Compound & Symmetry & Theory & Result \\
\hline
Hf2BTe MAX phase & - & r2SCAN & electron-phonon resistivity at 300 K 30.2 μΩ·cm \\
SbO(PO4) & P212121 & r2SCAN & distance to the convex hull 13 meV atom⁻¹; E_coh 4.80 eV atom⁻¹; ρ 4.15 g/cc; SOC-corrected formation energy -1.919 eV atom⁻¹ \\